Computed values

1. cesium lithium bismuth antimonide (Cs2Li4BiSb) (Pmm2): hybrid DFT (HSE06) unit cell volume 261.3 Å³, number of atoms in the cell 8, volume per atom 32.66 Å³